Q: What does PET-OMat-S (machine-learned potential) give for LaKSTe in No. 160?
A: The cell volume (hexagonal axes, Z = 3) is 410.6 Å³ and the volume per atom is 34.22 Å³.